Simulation summary

Sn2S3 (tin sulfide) in No. 11 | r²SCAN+rVV10 | elastic stiffness constant C46: 9.6 GPa